Computed values

We ran DFT (PBEsol) on Al2 Cu3 Pt3 in Pmmm and found that its ΔE<sub>f</sub> is -0.59 eV/atom. When Cu6 Se8 Sn1 W1 in F-43m is calculated with r2SCAN meta-GGA, the ΔE<sub>f</sub> is -0.37 eV/atom. When Cu1 Ir1 Nb1 Rh1 in F-43m is calculated with r2SCAN meta-GGA, the ΔE<sub>f</sub> is -0.40 eV/atom. When Cu2MoO5 in C2/m is calculated with r2SCAN+U, the ΔE<sub>f</sub> is -1.35 eV/atom. When InBr2I in P63/mmc is calculated with AM05, the ΔE<sub>f</sub> is -0.42 eV/atom. We ran r2SCAN meta-GGA on Ga1 Mn1 Ni1 Ru1 in F-43m and found that its ΔE<sub>f</sub> is -0.34 eV/atom. We ran DFT (PBEsol) on Co1 W5 in Cmmm and found that its ΔE<sub>f</sub> is 0.15 eV/atom. We ran SOGGA on Fe1 Ni4 in Immm and found that its ΔE<sub>f</sub> is -0.03 eV/atom. When Y4ZrAl5 in P4/mmm is calculated with HSE06 hybrid DFT, the ΔE<sub>f</sub> is -0.46 eV/atom. When Ba1 Ni1 Se3 in P6<sub>3</sub>/mmc is calculated with r2SCAN meta-GGA (remark: doubtful: it includes the strain energy of another functional's geometry), the ΔE<sub>f</sub> is -0.99 eV/atom. When Pb4 S1 Se2 Sn1 Te2 in C2/m is calculated with DFT (PBEsol), the ΔE<sub>f</sub> is -0.42 eV/atom. When Ba2Ag7In in P-4m2 is calculated with r2SCAN meta-GGA, the ΔE<sub>f</sub> is -0.20 eV/atom.